Crystal & Symmetry & Theory & Result \\
\hline
LaBi3As4 & Pm-3m & r2SCAN+rVV10 & magnetic moment 0.00 μB/formula unit \\
Mn2Sb2O7 & Fd-3m & r²SCAN & magnetic moment per formula unit 0.00 μB \\